Computed values

Ir4La2As3P [P-4m2, No. 115] by DFT-r2SCAN → nearest neighbours (Ir–As) 2.40 Å, nearest neighbours (Ir–P) 2.40 Å, nearest neighbours (La–As) 3.22 Å
Mg3SrBa3 [Cmmm, No. 65] by DFT-r2SCAN → nearest neighbours (Sr–Mg) 3.57 Å, nearest neighbours (Ba–Mg) 3.67 Å
Na3SrEu2BiSb2 [Amm2] by r2SCAN+rVV10 → nearest neighbours (Na–Bi) 3.11 Å, nearest neighbours (Na–Sb) 3.13 Å, nearest neighbours (Eu–Sb) 3.42 Å, nearest neighbours (Sr–Sb) 3.46 Å
C17H20O3 [P-1] by r2SCAN+rVV10 → nearest neighbours (C–H) 1.08 Å, nearest neighbours (C–O) 1.22 Å, nearest neighbours (C–C) 1.38 Å
PtCeBa2O6 [Fm-3m, No. 225] by DFT-r2SCAN → nearest neighbours (Pt–O) 2.01 Å, nearest neighbours (Ce–O) 2.21 Å, nearest neighbours (Ba–O) 2.98 Å
graftonite-type Mn3(PO4)2 [P21/c] by r2SCAN+U → nearest neighbours (P–O) 1.53 Å, nearest neighbours (Mn–O) 2.00 Å
PdP2O7 [P21/c] by DFT-r2SCAN → nearest neighbours (P–O) 1.52 Å, nearest neighbours (Pd–O) 1.97 Å
Pt3RhCo4 [C2/m, No. 12] by DFT-r2SCAN → nearest neighbours (Co–Co) 2.40 Å, nearest neighbours (Co–Pt) 2.58 Å, nearest neighbours (Rh–Pt) 2.67 Å
Al2IrO6 [P42/mnm] by DFT-r2SCAN → nearest neighbours (Al–O) 1.87 Å, nearest neighbours (Ir–O) 1.89 Å
BaPaP2O8 [C2/c, No. 15] by DFT-r2SCAN → nearest neighbours (P–O) 1.54 Å, nearest neighbours (Pa–O) 2.32 Å, nearest neighbours (Ba–O) 2.78 Å
Sc4Bi3Te [Cmmm] by r2SCAN+rVV10 → nearest neighbours (Sc–Bi) 2.96 Å, nearest neighbours (Sc–Te) 2.99 Å
Ca2C2H [C2/c, No. 15] by DFT-r2SCAN → nearest neighbours (C–C) 1.28 Å, nearest neighbours (Ca–H) 2.40 Å